Calculations on InAgY in P-62m with r²SCAN yield an Y 4d orbital occupancy per atom of 2.1, a barycentre of the filled part of the Y 4d band referenced to the Fermi energy of -2.08 eV, an Ag 4d orbital occupancy per atom of 9.7, a barycentre of the filled part of the Ag 4d band referenced to the Fermi energy of -5.45 eV, an In 5s orbital occupancy per atom of 1.2 and a barycentre of the filled part of the In 5s band referenced to the Fermi energy of -5.90 eV. Calculations on C14H14FeO7 in P21 with r2SCAN+rVV10 yield a Fe 3d orbital occupancy per atom of 6.8, a normalized first moment of the occupied Fe 3d projected density of states about the VBM of -1.54 eV, a H 1s orbital occupancy per atom of 0.7, a normalized first moment of the occupied H 1s projected density of states about the VBM of -4.85 eV, a C 2p orbital occupancy per atom of 2.6 and a normalized first moment of the occupied C 2p projected density of states about the VBM of -4.92 eV. Calculations on YMnAu4 in P4/mmm with r²SCAN yield an Y 4d orbital occupancy per atom of 2.3, a barycentre of the filled part of the Y 4d band referenced to the Fermi energy of -3.08 eV, a Mn 3d orbital occupancy per atom of 5.5, a barycentre of the filled part of the Mn 3d band referenced to the Fermi energy of -3.40 eV, an Au 5d orbital occupancy per atom of 9.7 and a barycentre of the filled part of the Au 5d band referenced to the Fermi energy of -4.78 eV. With r²SCAN, we obtain for Pt2Ir5La12 in C2/m a Pt 5d orbital occupancy per atom of 8.9 and a barycentre of the filled part of the Pt 5d band referenced to the Fermi energy of -3.75 eV. Calculations on Ca11Mn2N10 in Cm with r²SCAN yield a Mn 3d orbital occupancy per atom of 5.3, a normalized first moment of the occupied Mn 3d projected density of states about the VBM of -3.29 eV, a N 2p orbital occupancy per atom of 4.6 and a normalized first moment of the occupied N 2p projected density of states about the VBM of -2.41 eV. With r²SCAN, we obtain for PdMo2V3 in P4/mmm a V 3d orbital occupancy per atom of 3.8, a barycentre of the filled part of the V 3d band referenced to the Fermi energy of -1.81 eV, a Mo 4d orbital occupancy per atom of 5.4, a barycentre of the filled part of the Mo 4d band referenced to the Fermi energy of -2.29 eV, a Pd 4d orbital occupancy per atom of 9.2 and a barycentre of the filled part of the Pd 4d band referenced to the Fermi energy of -3.87 eV. With r²SCAN, we obtain for AlNi6Sc2 in P-3m1 a Sc 3d orbital occupancy per atom of 1.9, a barycentre of the filled part of the Sc 3d band referenced to the Fermi energy of -2.27 eV, a Ni 3d orbital occupancy per atom of 8.9, a barycentre of the filled part of the Ni 3d band referenced to the Fermi energy of -1.88 eV, an Al 3p orbital occupancy per atom of 2.6 and a barycentre of the filled part of the Al 3p band referenced to the Fermi energy of -3.41 eV. Calculations on PtBiCa2O6 in P21/c with r²SCAN yield a Bi 6s orbital occupancy per atom of 1.5, a barycentre of the filled part of the Bi 6s band referenced to the Fermi energy of -9.04 eV, a Bi 6p orbital occupancy per atom of 1.2, a barycentre of the filled part of the Bi 6p band referenced to the Fermi energy of -5.10 eV, a Pt 5d orbital occupancy per atom of 7.6 and a barycentre of the filled part of the Pt 5d band referenced to the Fermi energy of -4.09 eV.